Computed values

delafossite CuAlO2 in R-3m, +1.5% biaxial strain in the (10-10) plane
functional: r2SCAN meta-GGA
lowest optical phonon at the zone centre (negative if imaginary): 156.9 cm⁻¹
mean lattice thermal conductivity at 300 K: 54.99 W/(m K)
lattice thermal conductivity across the c axis at 300 K: 48.88 W/(m K)
lattice thermal conductivity along the c axis at 300 K: 67.19 W/(m K)
mean lattice thermal conductivity at 300 K with a single isotope of each element: 55.71 W/(m K)
lab value: unstrained CuAlO2 (delafossite, R-3m): thermal conductivity = 3.5 W/(m K) (298 K, bulk material), thermal conductivity = 3.5 W/(m K) (298 K)

Sr3Sc4O9 in #146
functional: MACE-MPA-0 (machine-learned potential)
lowest optical phonon at the zone centre (negative if imaginary): 63.68 cm⁻¹

IrCoSi2 in #31
functional: DFT (PBEsol)
lowest optical phonon at the zone centre (negative if imaginary): 96.11 cm⁻¹

Al2SSe2 in Imm2
functional: PET-OMat-S (machine-learned potential)
lowest optical phonon at the zone centre (negative if imaginary): 70.81 cm⁻¹
mean lattice thermal conductivity at 300 K: 9.199 W/(m K)
mean lattice thermal conductivity at 300 K with a single isotope of each element: 9.503 W/(m K)

Nb3Ni2 in #139
functional: HSE06 hybrid DFT
lowest optical phonon at the zone centre (negative if imaginary): 99.93 cm⁻¹

La2PtNiN in #123
functional: DFT (PBEsol)
lowest optical phonon at the zone centre (negative if imaginary): 24.72 cm⁻¹

Y6Al2O in #225
functional: SevenNet-l3i5 (machine-learned potential)
lowest optical phonon at the zone centre (negative if imaginary): -75.10 cm⁻¹

Rb2MoI4Br2 in I4/mmm
functional: r2SCAN meta-GGA
lowest optical phonon at the zone centre (negative if imaginary): -73.91 cm⁻¹

Sr2CN2F2 in #164, -1% [1-100] uniaxial strain
functional: HSE06 hybrid DFT
lowest optical phonon at the zone centre (negative if imaginary): 72.18 cm⁻¹

TiCr5 in #12, fixed TiV5 cell
functional: DFT (PBEsol)
lowest optical phonon at the zone centre (negative if imaginary): 165.8 cm⁻¹

Y2AgAl7 in P-4m2
functional: DFT (PBEsol)
lowest optical phonon at the zone centre (negative if imaginary): 61.67 cm⁻¹
resistivity from phonons at 300 K (in the basal plane): 39.11 μΩ cm
resistivity from phonons at 300 K (along c): 54.11 μΩ cm
electron-phonon coupling constant λ: 0.425
electrons' mean free path at 300 K: 5.607 nm

K2CdSnS4 in #121, (110) in-plane biaxial strain of +1.5%, no out-of-plane cell relaxation
functional: r2SCAN meta-GGA
lowest optical phonon at the zone centre (negative if imaginary): 63.22 cm⁻¹
mean electronic relative permittivity: 4.410
long-wavelength refractive index (mean over directions): 2.100

BaIrGe2 in #166
functional: MACE-MPA-0 (machine-learned potential)
lowest optical phonon at the zone centre (negative if imaginary): 64.65 cm⁻¹

NiCu4Sn in #216
functional: HSEsol
lowest optical phonon at the zone centre (negative if imaginary): 13.45 cm⁻¹

ZnWO4 in #13, +2.4% [001] uniaxial strain
functional: DFT (PBEsol)
lowest optical phonon at the zone centre (negative if imaginary): 84.91 cm⁻¹
mean electronic relative permittivity: 5.468
long-wavelength refractive index (mean over directions): 2.338
lab value: unstrained ZnWO4 (P2/c): refractive index = 2.19 (single crystal, at 633 nm)

GaAlPSb in #115, pressure: 1.5 GPa
functional: DFT (PBEsol)
lowest optical phonon at the zone centre (negative if imaginary): 53.41 cm⁻¹
mean lattice thermal conductivity at 300 K: 19.66 W/(m K)
lattice thermal conductivity across the c axis at 300 K: 22.63 W/(m K)
lattice thermal conductivity along the c axis at 300 K: 13.74 W/(m K)
mean lattice thermal conductivity at 300 K with a single isotope of each element: 20.11 W/(m K)

AlB2-type MgB2 in P6/mmm
functional: r2SCAN meta-GGA
lowest optical phonon at the zone centre (negative if imaginary): 340.8 cm⁻¹

TaNbCSn in P-3m1
functional: DFT (PBEsol)
lowest optical phonon at the zone centre (negative if imaginary): 64.83 cm⁻¹
resistivity from phonons at 300 K (in the basal plane): 11.97 μΩ cm
resistivity from phonons at 300 K (along c): 27.27 μΩ cm
electron-phonon coupling constant λ: 0.408
electrons' mean free path at 300 K: 7.916 nm

TiGaB in #187, (0001) in-plane biaxial strain of +1%, no out-of-plane cell relaxation
functional: MACE-MPA-0 (machine-learned potential)
lowest optical phonon at the zone centre (negative if imaginary): 149.8 cm⁻¹

Cu2HgPbS4 in #121, fixed Cu2HgGeS4 cell
functional: PET-OMat-S (machine-learned potential)
lowest optical phonon at the zone centre (negative if imaginary): 30.12 cm⁻¹

CoPtSi2 in #31
functional: SevenNet-l3i5 (machine-learned potential)
lowest optical phonon at the zone centre (negative if imaginary): 51.51 cm⁻¹

V2Se in #129, fixed V2Te cell
functional: r²SCAN+D3(BJ)
lowest optical phonon at the zone centre (negative if imaginary): -31.20 cm⁻¹

Mg2BeHg3Se3Te3 in #8
functional: DFT (PBEsol)
lowest optical phonon at the zone centre (negative if imaginary): 26.03 cm⁻¹

In3Al5P6Bi2 in #160
functional: PET-MAD-S 1.6 (machine-learned potential)
lowest optical phonon at the zone centre (negative if imaginary): 19.59 cm⁻¹

MnAgGa in #194
functional: r2SCAN meta-GGA
lowest optical phonon at the zone centre (negative if imaginary): 50.12 cm⁻¹

V2N in #58
functional: HSEsol
lowest optical phonon at the zone centre (negative if imaginary): 216.0 cm⁻¹

VB in #62
functional: HSE06 hybrid DFT
lowest optical phonon at the zone centre (negative if imaginary): 277.6 cm⁻¹

Si5C in #156
functional: PET-OMat-S (machine-learned potential)
lowest optical phonon at the zone centre (negative if imaginary): 99.26 cm⁻¹

Na2AuBi in #63
functional: r2SCAN meta-GGA
lowest optical phonon at the zone centre (negative if imaginary): 36.93 cm⁻¹

Fe5CoPd4 in #65
functional: SevenNet-l3i5 (machine-learned potential)
lowest optical phonon at the zone centre (negative if imaginary): 37.80 cm⁻¹

Ca2PbBr6 in C2/m, -1.2% biaxial strain in the (001) plane
functional: rVV10
lowest optical phonon at the zone centre (negative if imaginary): 17.17 cm⁻¹

NaBrCl2 in R-3m
functional: vdW-DF-cx
lowest optical phonon at the zone centre (negative if imaginary): 73.43 cm⁻¹